Calculated properties

Pr2MnZrO6 (P21/c) by r²SCAN+U (remark: without scattering by spins) → a-axis lattice thermal conductivity κ_lat at 300 K (r2SCAN+U, phonon BTE) 3.48 W/(m·K), κ_lat,b (300 K, BTE, r²SCAN+U) 2.84 W/(m·K), phonon thermal conductivity in the c direction at 300 K from the BTE with r2SCAN+U force constants 3.04 W/(m·K), phonon thermal conductivity κph in the direction where it is highest, from the Boltzmann equation with r2SCAN+U at 300 K 3.48 W/(m·K), κl,avg (300 K, isotopically pure, BTE, r²SCAN+U) 3.08 W/(m·K)